DFT results

Ba8RhAu4 (R-3m, rhombohedral) / DFT-r2SCAN / shear modulus: 8.0 GPa / Young's modulus: 20.8 GPa / Poisson ratio: 0.30 / density: 5.85 g/cm³ / hydrostatic bulk modulus: 17.5 GPa / universal anisotropy index: 0.19
Rh3Si4 (Pnma) / DFT-r2SCAN / shear modulus: 101 GPa / Young's modulus: 258 GPa